Calculated properties

Ta-Mn compound Ta5Mn (Cmmm) / r2SCAN / Bader volume averaged over Ta sites 17.6 Å^3 / Bader volume averaged over Mn sites 14.9 Å^3
barium niobium oxide Ba2Nb2O5 (P4/mmm) / r2SCAN / highest magnetic moment on any atom 0.28 Bohr magnetons / spontaneous magnetization 0.00 T / absolute value of the spin polarization at EF 0.00 % / E(lowest non-FM order) − E(FM) -12 meV per magnetic atom
3C-GaP / PET-OMat-S+D3(BJ) (machine-learned potential) / κl,avg (300 K) 112.0 W m-1 K-1 / mean κ_lat of the monoisotopic crystal at T = 300 K 126.7 W m-1 K-1 [lab value: thermal conductivity = 75.2 W/(m K) (cubic, 298 K)]
D022 TaNi3 / r2SCAN / C11 333 GPa / C12 217 GPa / C13 184 GPa / C33 358 GPa / C44 134 GPa / C66 137 GPa
ordered W0.5Mo0.5Se0.5S1.5 (P3m1) / HSE06 / computed energy band gap 1.06 eV
sulvanite-type Cu3VTe4 / r2SCAN / powder SHG coefficient 26.0 pm/V / maximum SHG coefficient d for parallel pump and harmonic polarizations 35.5 pm/V / optical refractive index 3.266 / nonlinear optical Miller delta δM 0.029 pm/V
zinc-blende GaSb (F-43m), Te on Sb's site next to interstitial H / HSE06 (remark: the host may rearrange around Te_Sb–H_i(0)) / E_bind for Fermi energy at the valence band edge (> 0 is attractive) -0.24 eV / E_bind for Fermi energy at mid-gap (> 0 is attractive) 0.51 eV / E_bind for neutral defects (> 0 is attractive) 1.27 eV
strontium rhodium germanide Sr2RhGe (R3m) / r2SCAN+rVV10 / g(EF) 0.83 per eV per atom
Sc3HF2Br3I3 (Cm) / HSE06+D3(BJ) / ΔHf -2.23 eV/atom
Zr4C2BiAs (P-6m2) / r2SCAN / shear modulus μ 77.0 GPa / Young's modulus E 196 GPa / Poisson's ratio 0.27 / mass density 7.92 g/cm³ / bulk modulus of elasticity 142 GPa / elastic anisotropy (universal index) 0.11
MgAu(110) (Pm-3m) on a Ru(0001) (P6_3/mmc) substrate, coincidence cell 2 / r2SCAN+rVV10 / interface separation energy 3.06 J/m² / minimum distance across the interface d_min 2.64 angstrom / ΔΦ (film relative to the substrate) -0.973 eV
CuAuSeO4 (Imma) / r2SCAN+rVV10 / net spin moment 0.00 μB per atom
MgZnSeS (P3m1) / Meep, on r2SCAN with the gap of HSE06 / flat-lens zone efficiency η under 633 nm illumination 43.9 %
Ni2MnGeO6 (R3), temp. 600 K / r2SCAN+U / lattice thermal conductivity (kL) 7.5 W m-1 K-1 / phonon thermal conductivity of the isotopically pure crystal 7.6 W m-1 K-1 / lattice thermal conductivity including grain-boundary scattering (100 nm grains) 5.5 W m-1 K-1 / thermal diffusivity due to phonons 1.9 mm²/s / CV 4.04 MJ/(m³ K) / mode-heat-capacity-weighted average anharmonic linewidth as a percentage of frequency 2.7
Mn-Fe-Pt-Ni compound MnFe2Pt2Ni5 (P4mm), [001] axis strained uniaxially by -1.2% / PBEsol / density of states within about 0.2 eV of the Fermi energy 1.298 states/eV per atom / spin polarization near EF -37.54 % / largest local spin magnetic moment μ_spin 3.254 Bohr magnetons / strain energy per atom 0.705 meV atom⁻¹ / tension-positive uniaxial stress -1.271 GPa
sodium uranium titanium selenide Na2UTiSe4 (P2/m) / r2SCAN / net spin moment 0.50 μB per atom
Ba2YOsO6 (Fm-3m), at 600 K / r2SCAN / third-order force as a percentage of the second-order force for classical thermal displacements 22 / percentage share of four-phonon interactions in the scattering of heat-conducting phonons 28 / wave-like tunneling share of κL in percent 11
ordered Ni2Ge0.5Si0.5 (Pnma) / HSE06 / computed energy band gap 0.00 eV
Y-Mn-Sn compound Y2MnSn2 (C2/m) / r2SCAN / volume per atom 25.0 Å³/atom
lanthanum bismuth oxide La3BiO2 (I4/mmm) / r2SCAN / net spin moment 0.00 μB per atom
U-Bi compound UBi2 (P4/nmm) / TASK (remark: not the ground state) / density of states within about 0.2 eV of the Fermi energy 1.084 states/eV per atom / spin polarization near EF 67.46 % / largest local spin magnetic moment μ_spin 2.334 Bohr magnetons [lab value: ordered moment = 2.1 μB (for U, 80 K)]
C10H10Cl2O3 (P21) / r2SCAN+rVV10 / occupation n_3p per Cl atom 5.1 / centroid of the occupied Cl 3p PDOS (E_VBM = 0) -2.84 eV
Sr-Au-Zn-Sn compound Sr2Au4Zn3Sn (P-4m2) / r2SCAN / mass density 9.60 g/cm³
beta-Ca3N2, cobalt replacing calcium (Co_Ca) / r2SCAN with HSE06 band edges / zero-phonon transition energy for hole capture by the q = 0 defect 1.05 eV / structural relaxation energy after a defect of charge 0 captures a hole 0.58 eV / average phonon energy ⟨ħω⟩ for hole trapping at a defect of charge 0 26 meV / lower bound on the HR factor for hole capture at charge 0 22.2 / ΔEb (classical, nonradiative hole capture, q = 0) 0.10 eV / emission maximum assuming radiative hole capture by a center of charge 0 0.47 eV